Calculated properties

With r2SCAN+rVV10, we obtain for the LiMgN(110) surface (F-43m) (8.8 Å slab) (remark: doubtful: it includes the strain energy of another functional's geometry) a surface energy per unit area of 1.7 J/m2. Calculations on the (20-23) surface of ScMoC2 (P63/mmc) with r2SCAN yield a surface energy per unit area of 2.2 J/m2. Calculations on the Rh2AuSn4(10-14) surface (R-3m) with r2SCAN yield a surface energy per unit area of 0.9 J/m2. Calculations on the UB2(10-11) surface (P6/mmm) with r2SCAN yield a surface energy per unit area of 2.5 J/m2. With r2SCAN+rVV10, we obtain for the ferroelectric CsH2AsO4(110) surface a surface energy per unit area of 0.3 J/m2. Calculations on the (211) surface of Ti3GaC4 (Pm-3m) with r2SCAN yield a surface energy per unit area of 1.8 J/m2. With r2SCAN, we obtain for the (111) surface of Heusler Co2MnSb (Fm-3m) (ending in half a plane of Mn over Co) a surface energy per unit area of 2.1 J/m2. With BLYP, we obtain for the (10-10) surface of InTeS2 (R-3m) (10.9 Å film) (remark: doubtful: it includes the strain energy of another functional's geometry) a surface energy per unit area of 0.2 J/m2.